First-principles data

formula & space group & case & method & remark & result & experimental value \\
\hline
C12H12ClFN2O3 & P-1 & - & r2SCAN+rVV10 & - & conduction-band density-of-states effective mass 9.3 mₑ; effective conduction band density of states (300 K) 7.1e+20 cm⁻³; energy separation between the two lowest conduction bands 0.00 eV; effective mass of a hole (m*h) 3.4 mₑ; m*_DOS,h 5.4 mₑ; effective valence band density of states (300 K) 3.1e+20 cm⁻³ & - \\
zinc-blende BSb & - & - & HSE06+D3 & - & V/N 17 Å³ per atom & - \\
HgBeTe2 & Pmc21, no. 26 & at T = 300 K & r2SCAN+rVV10 & - & κ_lat 2.1 W/m-K; κL (isotopically pure) 2.1 W/m-K; polycrystalline lattice thermal conductivity (100 nm grain size) 1.3 W/m-K; lattice thermal diffusivity (D_lat) 1.6 mm²/s; isochoric volumetric heat capacity 1.36 MJ/(m³ K); anharmonic phonon linewidth as a percentage of phonon frequency (weighted by heat capacity) 2.3 & - \\
B1 Co2 & #140 & Na-for-Co substitution, 1 in 16 & r2SCAN & - & near-Fermi-level density of states (DOS, window half-width ≈ 0.4 eV) 0.677 states/eV per atom; spin polarization near the Fermi level -62.04 %; net spin magnetic moment per cell 19.39 μB; highest spin magnetic moment among all atomic sites 1.531 μB & - \\
Mg3Cr2Si3O12 & Ia-3d, no. 230 & - & r2SCAN+U shifted to the HSE06 gap & - & energy at which direct absorption first reaches 10 per micrometre 6.92 eV; optical absorption coefficient for vertical transitions at a wavelength of 589 nm 0.00 per μm; theoretical maximum power conversion efficiency of a 0.5 μm thick solar cell from direct absorption 0.0 % & - \\
Co4Si & I4/m, no. 87 & - & r2SCAN & - & near-Fermi-level density of states (DOS, window half-width ≈ 0.4 eV) 0.774 states/eV per atom; spin polarization near the Fermi level -56.65 %; highest spin magnetic moment among all atomic sites 1.682 μB & - \\
Pr4N2Se3 & C2/c, no. 15 & - & r2SCAN & - & Bader partial charge averaged over Pr sites 1.89 e; Bader partial charge averaged over N sites -1.75 e; Bader partial charge averaged over Se sites -1.36 e & - \\
double perovskite Sm2CoMnO6 & - & - & HSE06 & 4f levels left out & calculated smallest direct band-gap energy Eg,dir 3.02 eV & - \\
CsK2TaPo4 & I-42m, no. 121 & - & r2SCAN+rVV10 & - & electron effective mass 0.84 mₑ & - \\
In(101) on ZrSiO4(101) (zircon structure) & - & - & r2SCAN+rVV10 & this method failed a lab check: a work of adhesion's change between two substrates & separation work 0.89 J m-2; Wad (capped at 2γ_metal) 0.89 J m-2 & - \\
Ba2AcLaO4I2 & Cm, no. 8 & - & HSE03 & doubtful: it includes the strain energy of another functional's geometry & E − E(Amm2 order, 53% unlike pairs) -5.465 meV per atom & - \\
FrHg3Cl7 & C2/m, no. 12 & - & r2SCAN+rVV10 & - & E_above_hull 25 meV per atom; crystal density 5.76 g/cm^3; spin-orbit-corrected formation energy per atom -1.109 eV/atom & - \\
Ba2Pt4Ge3Bi & P-4m2 & - & r2SCAN & - & occupation n_5p per Ba atom 6.0; band center ε_5p − EF of occupied Ba states -13.38 eV; occupation n_5d per Pt atom 9.1; band center ε_5d − EF of occupied Pt states -3.37 eV; occupation n_4s per Ge atom 1.6; band center ε_4s − EF of occupied Ge states -8.72 eV & - \\
ZnGeAs2 & P-4m2, no. 115 & - & r2SCAN + spin-orbit coupling & The undoped crystal's own electrons and holes change the coefficient by 10 μV/K or more up to 10²⁰ per cm³ at 300 K, up to 10²⁰ at 600 K and up to 10²⁰ at 900 K, and the second set's often at heavier doping and lower temperature too. Those values, of which some even have their sign reversed, hang on the overlap, and on giving electrons and holes the same relaxation time. r2SCAN can close a real gap & relaxation-time-normalized electrical conductivity of the undoped crystal parallel to the a axis at 300 K 10 ×10¹⁸ per Ω m s; relaxation-time-normalized electrical conductivity of the undoped crystal parallel to the a axis at 600 K 13 ×10¹⁸ per Ω m s; relaxation-time-normalized electrical conductivity of the undoped crystal parallel to the a axis at 900 K 17 ×10¹⁸ per Ω m s; undoped electrical conductivity over relaxation time along the c axis at 300 K 7.7 ×10¹⁸ per Ω m s; undoped electrical conductivity over relaxation time along the c axis at 600 K 9.8 ×10¹⁸ per Ω m s; undoped electrical conductivity over relaxation time along the c axis at 900 K 13 ×10¹⁸ per Ω m s & - \\
NaTl2PaSe4 & P2/m, no. 10 & - & r2SCAN+rVV10 & - & conduction-band density-of-states effective mass 5.8 mₑ; effective conduction band density of states (300 K) 3.5e+20 cm⁻³; energy separation between the two lowest conduction bands 0.07 eV; effective mass of a hole (m*h) 0.73 mₑ; m*_DOS,h 0.96 mₑ; effective valence band density of states (300 K) 2.3e+19 cm⁻³ & - \\
ZnRhF5 & C2/c, no. 15 & Al substitutional on Zn (Al_Zn), at the defect's most favorable μ limit & r2SCAN with HSE06 band edges & further charges may be stable & defect formation energy ΔHD,q (q = +1, EF = EV) -0.71 eV; defect formation energy ΔHD,q (q = 0, EF = EV) 1.27 eV & - \\
Sr4CuFe3O12 & Im-3m & - & r2SCAN+U & - & color coordinate L* 54; color coordinate a* 3; yellowness (b*) -18; metric chroma C*ab 18 & - \\
Zn3Al2Te6 & R3, no. 146 & - & HISS & - & calculated smallest valence-to-conduction band gap at the same k-point 2.837 eV & - \\
RbV(SO4)2 & R-3, no. 148 & - & r2SCAN+U & - & volume magnetization μ0M 0.14 T & - \\
KPbMn2Br8 & P-3, no. 147 & - & r2SCAN+U+rVV10 & - & volume magnetization μ0M 0.27 T; spin polarisation at the Fermi level 100 % & - \\
C13H17BrCl2N2OPtS & P-1, no. 2 & - & HSE06 & - & calculated smallest direct band-gap energy Eg,dir 4.82 eV; calculated band gap with SOC 4.70 eV; calculated minimum vertical band gap in the presence of SOC 4.77 eV & - \\
Sc4MgRu3 & P4/mmm, no. 123 & - & r2SCAN & - & imaginary part of the interband dielectric function at 0.5 eV 48; imaginary part of the interband dielectric function at 0.75 eV 34; imaginary part of the interband dielectric function at 1 eV 17; imaginary part of the interband dielectric function at 1.25 eV 11; imaginary part of the interband dielectric function at 1.5 eV 12; imaginary part of the interband dielectric function at 2 eV 16 & - \\
Mg2HfS4 & P4122 & - & r2SCAN & - & minimum Mg–S interatomic distance 2.43 angstrom; minimum Hf–S interatomic distance 2.49 angstrom & - \\
borcarite Ca4Mg[B4O6(OH)6](CO3)2 & - & electrons & HSE06 + spin-orbit coupling & - & thermoelectric power at 600 K and a carrier density of 1e+18 cm⁻³ -639 μV/K; thermoelectric power at 600 K and a carrier density of 1e+19 cm⁻³ -441 μV/K; thermoelectric power at 600 K and a carrier density of 1e+20 cm⁻³ -245 μV/K; thermoelectric power at 600 K and a carrier density of 1e+21 cm⁻³ -61 μV/K & - \\
Ti5In & Cmmm, no. 65 & - & r2SCAN & - & Bader partial charge averaged over In sites -1.64 e & - \\
MgGeO3 & R32, no. 155 & - & r2SCAN+D3(BJ)-ATM & - & formation enthalpy -2.3 eV/atom & MgGeO3 (phase not stated): formation enthalpy -1208.3 kJ/mol (298 K) \\
La3AlSi2 & Pnma, no. 62 & - & r2SCAN & - & La 5d contribution to N(EF) in states per eV per La atom 0.79; La 4f contribution to N(EF) in states per eV per La atom 0.061; Al 3p contribution to N(EF) in states per eV per Al atom 0.16; Si 3p contribution to N(EF) in states per eV per Si atom 0.18 & - \\
Y2RhPt5 & Pbam & - & r2SCAN & - & unscreened plasma frequency 4.49 eV; square root of the mean-square Fermi velocity 3.75 ×10⁵ m/s; ρλ 10.4 ×10⁻¹⁶ Ω m²; minimum unscreened plasma frequency 4.04 eV; ωp,max 4.80 eV; ρλ product along the best axis 9.17 ×10⁻¹⁶ Ω m² & - \\
Ag2GeSe2S & Cmc21, no. 36 & - & r2SCAN+rVV10 & has imaginary modes & most negative phonon frequency -12 cm-1; maximum phonon frequency 358 cm-1; highest zone-centre LO frequency 358 cm-1 & - \\
Y2(SeO3)3 & P-1, no. 2 & - & r2SCAN & - & B/G ratio 1.85; longitudinal wave speed cL 4.32 km s⁻¹; transverse elastic wave velocity vt 2.42 km s⁻¹; Debye-averaged speed of sound 2.69 km s⁻¹; Debye temperature 323 K; minimum lattice thermal conductivity 0.83 W/m-K & - \\
tetragonal LaOCl & - & holes & r2SCAN + spin-orbit coupling & - & thermoelectric power at 300 K and a carrier density of 1e+18 cm⁻³ 724 μV/K; thermoelectric power at 300 K and a carrier density of 1e+19 cm⁻³ 526 μV/K; thermoelectric power at 300 K and a carrier density of 1e+20 cm⁻³ 336 μV/K; thermoelectric power at 300 K and a carrier density of 1e+21 cm⁻³ 166 μV/K & - \\
MgTi3N & Cmcm, no. 63 & - & r2SCAN & - & magnitude of CQ(N) 0.419 MHz; highest ν_NQR(N) 0.343 MHz & - \\